First-principles data

Within MACE-MPA-0 (machine-learned potential), V₂Fe₃Al (P4/mmm, no. 123) is found to have a unit cell volume of 70.92 Å³ and a number of atoms in the cell of 6.

BaSrMg₄Ti₄O₁₄ (Cm, no. 8) was studied in SevenNet-l3i5 (machine-learned potential), where its unit cell volume equals 570.6 Å³, its number of formula units Z equals 2 and its volume per atom equals 11.89 Å³.

GaAlAsP (Cm, no. 8) was studied in PET-OMAD-S (machine-learned potential), where its unit cell volume equals 516.1 Å³ and its number of formula units Z equals 6.

InSiS₃ (P3̄1m, no. 162) was studied in HSE06+D3, where its unit cell volume (Z = 2) equals 207.8 Å³.

Cs3P2Br7Cl2 (Cm) was studied in SevenNet-0 (machine-learned potential), where its unit cell volume equals 1047 Å³ and its number of formula units Z equals 2.

Within rigid-ion Morse (force field), Sr2ZrTiO6 (Pmm2) (remark: doubtful) is found to have a unit cell volume of 133.2 Å³ and a number of formula units Z of 1.

Within PBEsol, GeInSbS4 (I-4m2) is found to have a unit cell volume (14 atoms) of 304.4 Å³ and a volume per atom of 21.74 Å³.

Cd₆SSe₅ (P3m1, no. 156) was studied in PBE+D4, where its unit cell volume equals 341.4 Å³, its number of atoms in the cell equals 12 and its volume per atom equals 28.45 Å³.

Ba₂SnO₄ (barium orthostannate) (Ama2, no. 40) was studied in SevenNet-0 (machine-learned potential), where its unit cell volume equals 570.0 Å³, its number of formula units Z equals 4 and its volume per atom equals 20.36 Å³.

CaLa₄Ag₅ (P4/mmm, no. 123) was studied in PET-MAD-S 1.6 (machine-learned potential), where its unit cell volume (Z = 1) equals 270.1 Å³.

Tl2As2SnS6 (P-3) was studied in PW91, where its unit cell volume (11 atoms) equals 294.6 Å³ and its volume per atom equals 26.78 Å³.

EuCN₂ (europium carbodiimide) (Pnma, no. 62) was studied in r2SCAN, where its unit cell volume (Z = 4) equals 257.0 Å³ and its volume per atom equals 16.06 Å³.

L21 TiPd₂In was studied in r2SCAN, where its unit cell volume equals 262.3 Å³ and its number of formula units Z equals 4.

Within MACE-MPA-0 (machine-learned potential), In3Al2Sb3As2 (Cm) is found to have a unit cell volume of 610.4 Å³, a number of atoms in the cell of 20 and a volume per atom of 30.52 Å³.

TiCrC₂ (P2₁/m, no. 11) was studied in r2SCAN, where its unit cell volume equals 75.28 Å³, its number of atoms in the cell equals 8 and its volume per atom equals 9.410 Å³.

Within r2SCAN, K2LiBO3 (C2/m) is found to have a unit cell volume of 454.4 Å³ and a number of formula units Z of 4.

Within optB86b-vdW, W2PtNi (Pmm2) is found to have a unit cell volume (4 atoms) of 57.26 Å³.

SrCd₂As₂ (P3̄m1, no. 164) was studied in PBEsol, where its unit cell volume equals 125.3 Å³, its number of formula units Z equals 1 and its volume per atom equals 25.07 Å³.

Within PET-OMat-S (machine-learned potential), Fe₆AlAsN₂ (I4̄2m, no. 121) is found to have a unit cell volume (Z = 2) of 213.2 Å³ and a volume per atom of 10.66 Å³.

Within SevenNet-l3i5 (machine-learned potential), HfGeO₄ (hafnium germanate) (I4₁md, no. 109) is found to have a unit cell volume (24 atoms) of 270.9 Å³.

K₂Se₃ (potassium triselenide) (Immm, no. 71) was studied in r²SCAN+rVV10, where its unit cell volume (Z = 2) equals 280.5 Å³ and its volume per atom equals 28.05 Å³.

Within PBE+D3(BJ), BiSb₃S₆ (R3m, no. 160) is found to have a unit cell volume (hexagonal axes) of 721.6 Å³ and a number of atoms in the cell of 30.

Within LDA, ZrSe₂ (zirconium diselenide) (P3̄m1, no. 164) is found to have a unit cell volume of 71.28 Å³, a number of atoms in the cell of 3 and a volume per atom of 23.76 Å³.

chalcopyrite cadmium germanium phosphide was studied in r²SCAN+rVV10, where its unit cell volume equals 355.5 Å³, its number of atoms in the cell equals 16 and its volume per atom equals 22.22 Å³.

Within r2SCAN, RbKCO₃ (C2/c, no. 15) is found to have a unit cell volume of 393.4 Å³ and a number of atoms in the cell of 24.

Within PET-OMat-S (machine-learned potential), MoPt₃Zn₂ (P4/mmm, no. 123) is found to have a unit cell volume (6 atoms) of 89.42 Å³.

Sm₂NiC₄ (Ibam, no. 72) was studied in PBE, where its unit cell volume (Z = 4) equals 389.5 Å³.

Within PBEsol, wurtzite aluminum phosphide (P6₃mc, no. 186) is found to have a unit cell volume (4 atoms) of 81.78 Å³ and a volume per atom of 20.44 Å³.

AgZn₂InSe₄ (I4̄2m, no. 121) was studied in SCAN0, where its unit cell volume (16 atoms) equals 397.3 Å³.

Within HSEsol, ScGaO3 (C2/m) is found to have a unit cell volume (Z = 4) of 230.2 Å³ and a volume per atom of 11.51 Å³.

Al₄BSbAs₄ (Imm2, no. 44) was studied in PBEsol, where its unit cell volume (Z = 2) equals 438.5 Å³.

Zr₈ON₈ (P3m1, no. 156) was studied in r2SCAN, where its unit cell volume (Z = 1) equals 207.6 Å³.